Computed values

Q: What does PBEsol give for AlAg$_2$Pd$_2$ [I4/mmm] (+3% shear strain between [100] and [001]) (remark: without LO-TO splitting)?
A: The maximum zone-center phonon frequency (no LO-TO splitting) is 339 cm-1.